* Y3Co2Ga in P4/mmm, -1.5% biaxial strain in the (001) plane: LDA density of states within about 0.2 eV of the Fermi energy 0.657 states/eV per atom, spin polarisation near the Fermi level 5.98 %, maximum site-projected spin moment 0.557 μ_B